Computed values

CsPr₂CuTe₄ (Cmcm, orthorhombic) | DFT-PBE (remark: 4f moments left out) | total spin moment: 0.00 μB/formula unit
Cu₂ScCrO₄ (P3̄m1, trigonal) | r2SCAN+U | total spin moment: 3.00 μB/formula unit
MnPd₁₀ (C2/m, monoclinic) | GAM | total spin moment: 7.14 μB/formula unit
RbAcTiO₄ (P4/nmm, tetragonal) | DFT-r2SCAN | total spin moment: 0.00 μB/formula unit
Sr₄RuO₆ (R3̄c, rhombohedral) | DFT-HSE06 (remark: other calculations of this phase find no net moment) | total spin moment: 2.00 μB/formula unit
LiMn₄GaAs₄ (I4̄2m, tetragonal) | r2SCAN+rVV10 | total spin moment: 0.00 μB/formula unit
CeTiGe (I4/mmm, tetragonal) | DFT-r2SCAN | total spin moment: 3.0 μB/formula unit
Co₄AlB₄ (Immm, orthorhombic) | DFT-r2SCAN (remark: the magnetic order is undecided) | total spin moment: 0.00 μB/formula unit
Sn₃Se₃S (P2₁/m, monoclinic) | DFT-r2SCAN | total spin moment: 0.00 μB/formula unit
trirutile Li₂TiF₆ | DFT-PBE | total spin moment: 0.00 μB/formula unit
TiS₂ (C2/m, monoclinic) | r2SCAN+rVV10 | total spin moment: 0.00 μB/formula unit
Sc2V4O9 (P-3c1) | DFT-r2SCAN | total spin moment: 0.00 μB/formula unit